DFT results

We ran r2SCAN meta-GGA on DyPdSb (P63mc) (remark: 4f moments left out) and found that its total magnetic moment is 0.00 μB/formula unit. When Fe3MnPt (I4mm) is calculated with LDA (VWN) (remark: another spin order may be lower), the total magnetic moment is 10.23 μB/formula unit. When Ta2Os (I4/mmm) is calculated with r2SCAN meta-GGA, the total magnetic moment is 0.00 μB/formula unit. We ran HSEsol on NaAgTe (Pnma) and found that its total magnetic moment is 0.00 μB/formula unit. We ran r2SCAN meta-GGA on Ac2Ge4PdRh3 (P-4m2) and found that its total magnetic moment is 0.00 μB/formula unit. We ran r2SCAN meta-GGA on AgC4LiMg (P2/c) and found that its total magnetic moment is 0.00 μB/formula unit. When GdNaS2 (R-3m) is calculated with MS1 (remark: other calculations of this phase find no net moment), the total magnetic moment is 7.0 μB/formula unit. When beta-BiFeO3 (Pnma) is calculated with DFT (PBEsol) (remark: not the ground state), the total magnetic moment is 3.38 μB/formula unit. We ran r²SCAN+rVV10 on HgLi2S2 (C2/m) and found that its total magnetic moment is 0.00 μB/formula unit. We ran optB86b-vdW on VFeIrGe (F-43m) (remark: not the ground state) and found that its total magnetic moment is 1.90 μB/formula unit. We ran HSEsol on Ag3Au3CoIn5 (P3m1) (remark: doubtful: the run may have ended in a false, metastable or unconverged electronic or spin state; another spin order may be lower) and found that its total magnetic moment is 2.51 μB/formula unit. When F4Fr2Mn (I4/mmm) is calculated with r²SCAN+U, the total magnetic moment is 0.00 μB/formula unit. When C3V2Zr2 (C2/m) is calculated with r2SCAN meta-GGA, the total magnetic moment is 0.00 μB/formula unit. We ran HSEsol on FeO6OsSr (P312) (remark: doubtful) and found that its total magnetic moment is 0.00 μB/formula unit. We ran PBE+U on O5SnV2 (Cmc21) and found that its total magnetic moment is 0.00 μB/formula unit. We ran r²SCAN+D4 on LuCl3 (P63/mmc) and found that its total magnetic moment is 0.00 μB/formula unit.